Computed values

compound & symmetry & system & theory & remark & result \\
\hline
Cu2SiS3 & Cmc21 & electrons & r2SCAN + SOC & - & Seebeck coefficient at 300 K (doping 1e+18 per cm³) -547 μV/K; Seebeck coefficient at 300 K (doping 1e+19 per cm³) -351 μV/K; Seebeck coefficient at 300 K (doping 1e+20 per cm³) -169 μV/K; Seebeck coefficient at 300 K (doping 1e+21 per cm³) -51 μV/K \\
BiCuMo$_{2}$O$_{8}$ & P1, triclinic & n-type carriers & HSE06 + SOC & - & Seebeck coefficient at 300 K (doping 1e+18 per cm³) -652 μV/K; Seebeck coefficient at 300 K (doping 1e+19 per cm³) -454 μV/K; Seebeck coefficient at 300 K (doping 1e+20 per cm³) -264 μV/K; Seebeck coefficient at 300 K (doping 1e+21 per cm³) -114 μV/K \\
barium cerate & Imma, orthorhombic & n-type carriers & r2SCAN + SOC & The electrons are so heavy that they may hop rather than move in bands, which the calculation assumes & Seebeck coefficient at 300 K (doping 1e+18 per cm³) -841 μV/K; Seebeck coefficient at 300 K (doping 1e+19 per cm³) -644 μV/K; Seebeck coefficient at 300 K (doping 1e+20 per cm³) -445 μV/K; Seebeck coefficient at 300 K (doping 1e+21 per cm³) -247 μV/K \\
tetraindium triselenide & Pnnm, orthorhombic & n-type carriers & HSE06 + SOC & - & Seebeck coefficient at 300 K (doping 1e+18 per cm³) -280 μV/K; Seebeck coefficient at 300 K (doping 1e+19 per cm³) -107 μV/K; Seebeck coefficient at 300 K (doping 1e+20 per cm³) -46 μV/K \\
Bi$_{3}$O$_{3}$(AsO$_{4}$) & R3m, rhombohedral & hole carriers & HSE06 + SOC & - & Seebeck coefficient at 300 K (doping 1e+18 per cm³) 709 μV/K; Seebeck coefficient at 300 K (doping 1e+19 per cm³) 510 μV/K; Seebeck coefficient at 300 K (doping 1e+20 per cm³) 313 μV/K; Seebeck coefficient at 300 K (doping 1e+21 per cm³) 125 μV/K \\
Zr3Pd4Bi2Sb2 & I-42m & electrons & HSE06 + SOC & - & Seebeck coefficient at 300 K (doping 1e+18 per cm³) -356 μV/K; Seebeck coefficient at 300 K (doping 1e+19 per cm³) -170 μV/K; Seebeck coefficient at 300 K (doping 1e+20 per cm³) -69 μV/K; Seebeck coefficient at 300 K (doping 1e+21 per cm³) -53 μV/K \\
GaSiTe$_{3}$ & P$\bar{3}$1m, trigonal & n-type carriers & HSE06 + SOC & - & Seebeck coefficient at 300 K (doping 1e+18 per cm³) -472 μV/K; Seebeck coefficient at 300 K (doping 1e+19 per cm³) -276 μV/K; Seebeck coefficient at 300 K (doping 1e+20 per cm³) -111 μV/K; Seebeck coefficient at 300 K (doping 1e+21 per cm³) -28 μV/K \\
AuSb$_{2}$S$_{2}$ & P2$_{1}$/m, monoclinic & hole carriers & r2SCAN + SOC & The undoped crystal's own electrons and holes change the coefficient by 10 μV/K or more up to 10²¹ per cm³ at 300 K, up to 10²¹ at 600 K and up to 10²¹ at 900 K, and the second set's often at heavier doping and lower temperature too. Those values hang on the overlap, and on giving electrons and holes the same relaxation time. r2SCAN can close a real gap. HSE06 gives these bands no gap & Seebeck coefficient at 300 K (doping 1e+18 per cm³) 4 μV/K; Seebeck coefficient at 300 K (doping 1e+19 per cm³) 4 μV/K; Seebeck coefficient at 300 K (doping 1e+20 per cm³) 4 μV/K; Seebeck coefficient at 300 K (doping 1e+21 per cm³) 1 μV/K \\
In$_{3}$AsSe$_{3}$ & Cm, monoclinic & n-type carriers & r2SCAN + SOC & The undoped crystal's own electrons and holes change the coefficient by 10 μV/K or more up to 10¹⁸ per cm³ at 600 K and up to 10¹⁸ at 900 K, and the second set's often at heavier doping and lower temperature too. Those values hang on the gap, and on giving electrons and holes the same relaxation time. r2SCAN usually makes a gap too narrow. HSE06 gives these bands a gap of 0.91 eV & Seebeck coefficient at 300 K (doping 1e+18 per cm³) -212 μV/K; Seebeck coefficient at 300 K (doping 1e+19 per cm³) -72 μV/K; Seebeck coefficient at 300 K (doping 1e+20 per cm³) -22 μV/K \\
defect chalcopyrite mercury thiogallate & - & hole carriers & r2SCAN + SOC & - & Seebeck coefficient at 300 K (doping 1e+18 per cm³) 680 μV/K; Seebeck coefficient at 300 K (doping 1e+19 per cm³) 482 μV/K; Seebeck coefficient at 300 K (doping 1e+20 per cm³) 292 μV/K; Seebeck coefficient at 300 K (doping 1e+21 per cm³) 125 μV/K \\
CdPtF$_{6}$ & R$\bar{3}$, rhombohedral & hole carriers & HSE06 + SOC & The holes are so heavy that they may hop rather than move in bands, which the calculation assumes & Seebeck coefficient at 300 K (doping 1e+18 per cm³) 822 μV/K; Seebeck coefficient at 300 K (doping 1e+19 per cm³) 624 μV/K; Seebeck coefficient at 300 K (doping 1e+20 per cm³) 426 μV/K; Seebeck coefficient at 300 K (doping 1e+21 per cm³) 229 μV/K \\
magnesium chromate & Cmcm, orthorhombic & n-type carriers & HSE06 + SOC & - & Seebeck coefficient at 300 K (doping 1e+18 per cm³) -649 μV/K; Seebeck coefficient at 300 K (doping 1e+19 per cm³) -451 μV/K; Seebeck coefficient at 300 K (doping 1e+20 per cm³) -260 μV/K; Seebeck coefficient at 300 K (doping 1e+21 per cm³) -116 μV/K \\
hafnium titanate & I4$_{1}$/a, tetragonal & hole carriers & r2SCAN + SOC & - & Seebeck coefficient at 300 K (doping 1e+18 per cm³) 655 μV/K; Seebeck coefficient at 300 K (doping 1e+19 per cm³) 457 μV/K; Seebeck coefficient at 300 K (doping 1e+20 per cm³) 266 μV/K; Seebeck coefficient at 300 K (doping 1e+21 per cm³) 122 μV/K \\
CrW$_{3}$O$_{12}$ & P1, triclinic & n-type carriers & HSE06 + SOC & - & Seebeck coefficient at 300 K (doping 1e+18 per cm³) -723 μV/K; Seebeck coefficient at 300 K (doping 1e+19 per cm³) -524 μV/K; Seebeck coefficient at 300 K (doping 1e+20 per cm³) -328 μV/K; Seebeck coefficient at 300 K (doping 1e+21 per cm³) -145 μV/K \\
HgBeSe$_{2}$ & I$\bar{4}$2d, tetragonal & hole carriers & r2SCAN + SOC & - & Seebeck coefficient at 300 K (doping 1e+18 per cm³) 476 μV/K; Seebeck coefficient at 300 K (doping 1e+19 per cm³) 287 μV/K; Seebeck coefficient at 300 K (doping 1e+20 per cm³) 137 μV/K; Seebeck coefficient at 300 K (doping 1e+21 per cm³) 51 μV/K \\
CdSnSb2 & I-42d & electrons & r2SCAN + SOC & The undoped crystal's own electrons and holes change the coefficient by 10 μV/K or more up to 10¹⁸ per cm³ at 300 K, up to 10¹⁹ at 600 K and up to 10¹⁹ at 900 K, and the second set's often at heavier doping and lower temperature too. Those values hang on the gap, and on giving electrons and holes the same relaxation time. r2SCAN usually makes a gap too narrow & Seebeck coefficient at 300 K (doping 1e+18 per cm³) -91 μV/K; Seebeck coefficient at 300 K (doping 1e+19 per cm³) -81 μV/K; Seebeck coefficient at 300 K (doping 1e+20 per cm³) -82 μV/K \\
Ba3Hf2Se7 & I4/mmm & electrons & HSE06 + SOC & - & Seebeck coefficient at 300 K (doping 1e+18 per cm³) -402 μV/K; Seebeck coefficient at 300 K (doping 1e+19 per cm³) -208 μV/K; Seebeck coefficient at 300 K (doping 1e+20 per cm³) -67 μV/K \\
wurtzite-stannite CZGS & Pmn2$_{1}$, orthorhombic & n-type carriers & HSE06 + SOC & - & Seebeck coefficient at 300 K (doping 1e+18 per cm³) -304 μV/K; Seebeck coefficient at 300 K (doping 1e+19 per cm³) -130 μV/K; Seebeck coefficient at 300 K (doping 1e+20 per cm³) -55 μV/K; Seebeck coefficient at 300 K (doping 1e+21 per cm³) -42 μV/K \\
Y$_{2}$CdGe$_{2}$ & P4/mbm, tetragonal & n-type carriers & HSE06 + SOC & - & Seebeck coefficient at 300 K (doping 1e+18 per cm³) -1 μV/K; Seebeck coefficient at 300 K (doping 1e+19 per cm³) -1 μV/K; Seebeck coefficient at 300 K (doping 1e+20 per cm³) -1 μV/K; Seebeck coefficient at 300 K (doping 1e+21 per cm³) 1 μV/K \\
GeRuS & Pmn2$_{1}$, orthorhombic & hole carriers & r2SCAN + SOC & The undoped crystal's own electrons and holes change the coefficient by 10 μV/K or more up to 10¹⁸ per cm³ at 600 K and up to 10¹⁹ at 900 K, and the second set's often at heavier doping and lower temperature too. Those values, of which some even have their sign reversed, hang on the gap, and on giving electrons and holes the same relaxation time. r2SCAN usually makes a gap too narrow. HSE06 gives these bands a gap of 1.34 eV & Seebeck coefficient at 300 K (doping 1e+18 per cm³) 558 μV/K; Seebeck coefficient at 300 K (doping 1e+19 per cm³) 363 μV/K; Seebeck coefficient at 300 K (doping 1e+20 per cm³) 188 μV/K; Seebeck coefficient at 300 K (doping 1e+21 per cm³) 59 μV/K \\
LaOS & Cmce, orthorhombic & hole carriers & HSE06 + SOC & - & Seebeck coefficient at 300 K (doping 1e+18 per cm³) 553 μV/K; Seebeck coefficient at 300 K (doping 1e+19 per cm³) 355 μV/K; Seebeck coefficient at 300 K (doping 1e+20 per cm³) 159 μV/K; Seebeck coefficient at 300 K (doping 1e+21 per cm³) 24 μV/K \\
PtSnO$_{4}$ & I4$_{1}$md, tetragonal & n-type carriers & HSE06 + SOC & - & Seebeck coefficient at 300 K (doping 1e+18 per cm³) -486 μV/K; Seebeck coefficient at 300 K (doping 1e+19 per cm³) -290 μV/K; Seebeck coefficient at 300 K (doping 1e+20 per cm³) -122 μV/K; Seebeck coefficient at 300 K (doping 1e+21 per cm³) -61 μV/K \\
delafossite AgRhO$_{2}$ & - & n-type carriers & HSE06 + SOC & - & Seebeck coefficient at 300 K (doping 1e+18 per cm³) -566 μV/K; Seebeck coefficient at 300 K (doping 1e+19 per cm³) -368 μV/K; Seebeck coefficient at 300 K (doping 1e+20 per cm³) -182 μV/K; Seebeck coefficient at 300 K (doping 1e+21 per cm³) -54 μV/K \\
Rb$_{2}$SeCl$_{6}$ & Fm$\bar{3}$m, cubic & hole carriers & HSE06 + SOC & - & Seebeck coefficient at 300 K (doping 1e+18 per cm³) 722 μV/K; Seebeck coefficient at 300 K (doping 1e+19 per cm³) 523 μV/K; Seebeck coefficient at 300 K (doping 1e+20 per cm³) 324 μV/K; Seebeck coefficient at 300 K (doping 1e+21 per cm³) 120 μV/K \\